BaMgO₂ (space group P4/nmm, no. 129) / r2SCAN meta-GGA / mean Bader charge (Ba): 1.48 e / mean Bader charge (Mg): 1.73 e / mean Bader charge (O): -1.61 e
Ba₂Zr₇O₁₆ (space group R3̄, no. 148) / r2SCAN meta-GGA / field gradient Vzz (Ba): -10.7 ×10²¹ V/m² / field gradient's asymmetry (Ba): 0.00 / quadrupole coupling size (Ba): 61.0 MHz / highest NQR line (Ba): 30.5 MHz
Nb₂IrTe₄ (space group C2/m, no. 12) / r2SCAN meta-GGA / volume: 23.4 Å³/atom
K₃MgMn₂Cl₉ (space group P3̄m1, no. 164) / r2SCAN+U+rVV10 shifted to the HSE06 gap / onset of direct absorption at 1 per μm: 5.54 eV / theoretical onset above band gap: 0.09 eV / onset of direct absorption at 10 per μm: 6.00 eV / direct absorption at 589 nm: 0.00 per μm / efficiency of an ideal solar cell 0.5 μm thick by direct absorption: 0.0 %
CaTi2N3 (space group Immm) / r2SCAN meta-GGA / interband ε2 (3 eV): 6.2 / interband ε2 (5 eV): 6.5
LaAlO₃ (space group R3̄c, no. 167), Agᵢ diffusion, rhombohedral, +2 charge state, unpaired electrons: 1 / HSE06 hybrid DFT / migration barrier (in all three dimensions): 1.72 eV
Li7CrN4 (space group P-43m), double counting: fixed, bands: r2scan, kelvin: 600 / r2SCAN+DMFT at 600 K with a fixed double counting / magnetic ions' share of the states at the poorer edge of the gap by DMFT, taken as 0 if there is no gap or a wide band sets it: 0.00 %
CH₄N₂Se (space group Pnma, no. 62) / DD-RSH-CAM / theoretical band gap: 5.99 eV